First-principles data

Q: What does r²SCAN+U give for Cs2PuTa3O12 (space group R-3m)?
A: The electrons per atom (filled shells, Cs 5p) is 6.0, the band centre from the valence band top (filled shells, Cs 5p) is -6.36 eV, the electrons per atom (filled shells, Pu 6d) is 1.6, the band centre from the valence band top (filled shells, Pu 6d) is -3.78 eV, the electrons per atom (filled shells, Pu 5f) is 4.7 and the band centre from the valence band top (filled shells, Pu 5f) is -2.32 eV.

Task: estimate the r2SCAN result for Ca5Ge3H (space group I4/mcm, No. 140).
Answer: states at the Fermi level 0.45 per eV per atom

Q: What does r2SCAN give for W3Mo13 (space group Amm2)?
A: The resistivity times mean free path along worst axis is 8.39 ×10⁻¹⁶ Ω m².

Q: What does r2SCAN give for Pd4LaSb (space group Cmmm, No. 65)?
A: The resistivity times mean free path along worst axis is 23.0 ×10⁻¹⁶ Ω m².

Q: What does HSE12s+SOC give for GaGeBi2 (space group Fm-3m, No. 225) (remark: doubtful)?
A: The density of states within about 0.2 eV of the Fermi level is 0.478 states/eV per atom and the mean Fermi velocity is 9.494 10⁵ m/s.

Q: What does r2SCAN give for Rh4InLiO8 (space group F-43m, No. 216) (remark: without LO-TO splitting)?
A: The top optical phonon is 626 cm⁻¹.

Q: What does r2SCAN give for ZnPtMg2 (space group Cmcm, No. 63)?
A: The states at the Fermi level per eV per atom of its element (Pt 5d) is 0.20 and the states at the Fermi level per eV per atom of its element (Zn 3d) is 0.008.

Q: What does r²SCAN+rVV10 with HSE06 band edges give for the C2/m Pt3Si(10-1)/Cc Cu2GeSe3(010) interface (remark: this method failed a lab check: a barrier's change between two metals on one substrate)?
A: The electron barrier is 0.00885 eV and the hole barrier is 0.474 eV.

Q: What does r2SCAN give for Ba9Ge3N2 (space group P-3m1)?
A: The sunlight absorbed by an opaque piece is 58 %, the daylight through a 10 nm film is 28 %, the width of hyperbolic range is 0.00 eV and the mean interband ε2 from 800 to 2500 nm is 11.

Task: estimate the HISS+SOC result for SnZn4Sb (space group P4/mmm, No. 123) (remark: doubtful).
Answer: density of states within about 0.2 eV of the Fermi level 0.234 states/eV per atom

Task: estimate the HSE06 result for Sn2P2S6 (tin thiohypodiphosphate) (space group C2/m, No. 12).
Answer: theoretical band gap 1.63 eV

Q: What does r²SCAN+rVV10 give for rock-salt plutonium monobismuthide?
A: The mean Bader basin volume (Pu) is 24.9 Å³ and the mean Bader basin volume (Bi) is 42.3 Å³.

Q: What does r²SCAN+U give for MnMgSi2O6 (space group C2/c, No. 15)?
A: The mean electron mass is 0.45 electron masses.

Q: What does r2SCAN give for Co2SrGe2 (space group I4/mmm, No. 139)?
A: The log moment slope with log volume is 1.12 and the hydrostatic bulk modulus is 69.0 GPa.

Q: What does r2SCAN give for La7CoPt4 (space group Cm)?
A: The theoretical band gap is 0.00 eV.

Task: estimate the HLE17 result for MgAg2SiS4 (space group Fmm2) (remark: doubtful).
Answer: hole mass (harmonic mean over directions) 1.330 m_e

Task: estimate the r2SCAN result for AuCu3-type Sn3Th (space group Pm-3m, No. 221).
Answer: states at the Fermi level per eV per atom of its element (Th 6d) 0.45, states at the Fermi level per eV per atom of its element (Th 5f) 0.70, states at the Fermi level per eV per atom of its element (Sn 5s) 0.067 and states at the Fermi level per eV per atom of its element (Sn 5p) 0.43

Q: What does r2SCAN give for IrSb (space group P63/mmc) (remark: metallic, and in good metals electrons carry most of the heat)?
A: The electronic thermal conductivity by Wiedemann Franz at 300 K is 32 W/(m K), the bulk over shear modulus is 2.67, the longitudinal sound speed is 4.48 km/s, the transverse sound speed is 2.24 km/s, the mean sound speed is 2.51 km/s, the Debye temperature is 278 K and the minimum lattice thermal conductivity is 0.69 W/(m K).

Q: What does r2SCAN give for AuLiS (space group Fddd, No. 70)?
A: The rms displacement at 298 K (Li, a) is 0.170 Å, the rms displacement at 298 K (Li, b) is 0.177 Å, the rms displacement at 298 K (Li, c) is 0.163 Å, the rms displacement at 298 K (Au, a) is 0.135 Å, the rms displacement at 298 K (Au, b) is 0.147 Å and the rms displacement at 298 K (Au, c) is 0.146 Å.

Q: What does r²SCAN+rVV10 give for NpLi2Cs2S4 (space group C2/m, No. 12)?
A: The mean electron mass is 8.30 electron masses.

Task: estimate the r2SCAN result for SnNi2Sc2 (space group P4/mbm, No. 127).
Answer: mean on site force constant (Sc) 102 N/m, mean on site force constant (Ni) 76 N/m and mean on site force constant (Sn) 105 N/m

Task: estimate the r2SCAN result for CdPb2SSe2 (space group Imm2, No. 44) (remark: doubtful).
Answer: hole mass (harmonic mean over directions) 0.305 m_e

Q: What does r2SCAN give for CoZr3 (space group Cmcm, No. 63) (remark: metallic, and in good metals electrons carry most of the heat)?
A: The bulk over shear modulus is 2.50, the longitudinal sound speed is 4.70 km/s, the transverse sound speed is 2.40 km/s, the mean sound speed is 2.69 km/s, the Debye temperature is 296 K and the minimum lattice thermal conductivity is 0.72 W/(m K).

Task: estimate the HSE06 result for LaAgW2O8 (silver lanthanum tungstate) (space group C2/m, No. 12).
Answer: theoretical least direct gap 4.60 eV, theoretical band gap with spin-orbit coupling 4.42 eV and theoretical least direct gap with spin-orbit coupling 4.54 eV

Task: estimate the HSE06 result for CuSr2Ge (space group Amm2, No. 38) (remark: doubtful: it includes the strain energy of another functional's geometry).
Answer: energy of formation -0.34 eV per atom

Q: What does HSE06 give for CaP3O9 (space group C222_1, No. 20)?
A: The sizes of the largest moments within atomic spheres (O) is 0.28 μB.

Task: estimate the PET-OMat-S (machine-learned potential) result for NiPdRu2SiGe3 (space group Pm, No. 6).
Answer: volume 14.8 Å³ per atom

Q: What does HSE06 give for C14H14O5 (space group P-1, No. 2)?
A: The theoretical least direct gap is 2.85 eV and the theoretical band gap with spin-orbit coupling is 2.85 eV.

Task: estimate the r2SCAN result for Ti6Mn5Ru (space group Immm).
Answer: net moment 0.38 μB per atom

Q: What does r2SCAN give for CuPd4V (space group Pmmm, No. 47)?
A: The states at the Fermi level per eV per atom of its element (V 3d) is 1.34, the states at the Fermi level per eV per atom of its element (Pd 4d) is 0.33 and the states at the Fermi level per eV per atom of its element (Cu 3d) is 0.19.

Task: estimate the r2SCAN result for V2Ga3 (space group P4/m).
Answer: electrons per atom (filled shells, V 3d) 4.0, band centre from the Fermi level (filled shells, V 3d) -1.81 eV, electrons per atom (filled shells, Ga 4s) 1.0, band centre from the Fermi level (filled shells, Ga 4s) -7.31 eV, electrons per atom (filled shells, Ga 4p) 2.3 and band centre from the Fermi level (filled shells, Ga 4p) -4.25 eV

Q: What does r2SCAN give for Mo5V4Ta (space group P4/mmm, No. 123)?
A: The reflectance (450 nm) is 56 %, the reflectance (550 nm) is 59 %, the reflectance (633 nm) is 59 % and the reflectance (650 nm) is 59 %.